Computed values

Within DFT-HSE06, Zn_i diffusion in MgO [Fm-3m, cubic] (rock-salt, charge state 0) is found to have a three-dimensional migration energy of 0.87 eV. Within DFT-PBEsol, Hf4PdAl [I422, tetragonal] is found to have a formation energy per atom of -0.35 eV atom⁻¹. Within DFT-r2SCAN, SrRhSn5 [P4/mmm, tetragonal] is found to have a partial DOS of Sr 4d states at EF per eV and Sr atom of 0.12, a partial DOS of Rh 4d states at EF per eV and Rh atom of 0.33, a partial DOS of Sn 5s states at EF per eV and Sn atom of 0.053 and a partial DOS of Sn 5p states at EF per eV and Sn atom of 0.23. C6H13N3O9S2 [P-1, triclinic] was studied in r2SCAN+rVV10 shifted to the HSE06 gap, where its n (λ = 589 nm, E at 23° to a) equals 1.51, its n at 589 nm along the indicatrix axis 16° from the crystallographic c axis equals 1.70 and its n (λ = 589 nm, E at 6° to b) equals 1.73. The (1 0 1) surface of ordered In0.5Ga0.5N [I-42d, tetragonal] (terminated by a half layer of N over In, from the bulk band edges) was studied in DFT-r2SCAN, where its surface ionization potential equals 5.59 eV. half-Heusler NbIrSn was studied in HSE06 + spin-orbit coupling, where its 900 K intrinsic carrier concentration equals 8e+16 cm^-3. BaRhAsO6 [P312, trigonal] was studied in DFT-PBEsol, where its lowest zone-center optical phonon frequency (negative if imaginary) equals 90.01 cm^-1. A disordered solid solution of Gd0.5La1.5O3 [Ia-3, cubic] was studied in DFT-r2SCAN, where its mixing enthalpy ΔH_mix equals 9.5 meV per atom, its ΔH_mix/[x(1 − x)] equals 0.126 eV per shared site, its net magnetic spin moment μ_spin equals 0.00 μ_B/atom, its theoretical density equals 6.28 g/cm^3 and its relative volume deviation from Vegard's law equals 0.0 %.